PdGeS [Pca21] was studied in DFT (r2SCAN), where its magnetic moment equals 0.00 μB/formula unit.
Within PBE0, strontium gallate (SrGa2O4) [Pmmn] is found to have a magnetic moment of 0.00 μB/formula unit.
Within vdW-DF2, Co1 Mo5 Pd3 Pt1 [Pmm2] (remark: another spin order may be lower) is found to have a magnetic moment of 0.63 μB/formula unit.
Cl1 Co1 O4 Re1 [R3m] was studied in DFT (r2SCAN) (remark: the magnetic order is undecided), where its magnetic moment equals 0.00 μB/formula unit.
F12 Mg1 Rb2 Zn3 [R-3m] was studied in DFT (r2SCAN), where its magnetic moment equals 2.00 μB/formula unit.
Within DFT (r2SCAN), Ge4 K1 Y1 [P-3m1] is found to have a magnetic moment of 0.00 μB/formula unit.
Within DFT (PBE), Cs1 S3 [P-1] is found to have a magnetic moment of 0.00 μB/formula unit.
Within r2SCAN+U, O20 Sc7 W3 [Cmmm] is found to have a magnetic moment of 0.00 μB/formula unit.
Within DFT (r2SCAN), Ag3 As1 Sn6 [P-4] is found to have a magnetic moment of 0.00 μB/formula unit.
Within DFT (r2SCAN), MgCu4Sn-type LuMgNi4 is found to have a magnetic moment of 0.00 μB/formula unit.
Within RPBE, Mn2SiMoO7 [Cm] (remark: another spin order may be lower) is found to have a magnetic moment of 10.00 μB/formula unit.
Within DFT (r2SCAN), Li2 Na3 O6 Pu1 [C2/m] is found to have a magnetic moment of 1.00 μB/formula unit.
Ir4 Mn1 [P2_1/c] was studied in DFT (r2SCAN), where its magnetic moment equals 0.00 μB/formula unit.
LiBiO2(OH)2 [P21/c] was studied in r2SCAN+D4, where its magnetic moment equals 0.00 μB/formula unit.
Be2 Mn1 P2 [P-4m2] was studied in r2SCAN+rVV10, where its magnetic moment equals 0.00 μB/formula unit.
Within DFT (r2SCAN), Bi3SbO7 [P-1] is found to have a magnetic moment of 0.00 μB/formula unit.
Within HSEsol, Ba1 Hg2 O4 Sr1 [C2/m] is found to have a magnetic moment of 0.00 μB/formula unit.
Cs2 P5 Rh3 Ru3 [I-4m2] was studied in r2SCAN+rVV10, where its magnetic moment equals 0.00 μB/formula unit.
Ga1 K2 Na6 Pd1 [P4/nmm] was studied in DFT (r2SCAN), where its magnetic moment equals 0.00 μB/formula unit.
Within DFT (r2SCAN), B1 In1 Mg2 O5 [P2/m] is found to have a magnetic moment of 0.00 μB/formula unit.
Within r2SCAN+U, VSbO5 [Pnma] is found to have a magnetic moment of 0.00 μB/formula unit.
Cs8Co2S5Br3 [Cm] was studied in r2SCAN+rVV10 (remark: the magnetic order is undecided), where its magnetic moment equals 0.00 μB/formula unit.
O12 P3 Sn1 Ti2 [R-3c] was studied in r2SCAN+U, where its magnetic moment equals 1.00 μB/formula unit.
Within r2SCAN+rVV10, Cu3 Ge5 P6 [I-43m] is found to have a magnetic moment of 0.00 μB/formula unit.
In1 P2 Tl1 [P-4m2] was studied in r2SCAN+rVV10, where its magnetic moment equals 0.00 μB/formula unit.
Within DFT (r2SCAN), Ni2 Sb1 Y5 [I4/mcm] is found to have a magnetic moment of 0.00 μB/formula unit.
Within DFT (r2SCAN), Na3Ge5TaO14 [P321] is found to have a magnetic moment of 0.00 μB/formula unit.
Ge3 Ni6 Y2 [P-62m] was studied in DFT (r2SCAN), where its magnetic moment equals 0.00 μB/formula unit.
thorium oxide sulfide (ThOS) [P4/nmm] was studied in hybrid DFT (HSE06), where its magnetic moment equals 0.00 μB/formula unit.
Within r2SCANh, enargite-type copper(I) tetrathiophosphate is found to have a magnetic moment of 0.00 μB/formula unit.
Within DFT (r2SCAN), C5 Ti1 W4 [R3m] is found to have a magnetic moment of 0.00 μB/formula unit.
Mn3O(PO4)3 [P21/m] was studied in r2SCAN+U, where its magnetic moment equals 10.00 μB/formula unit.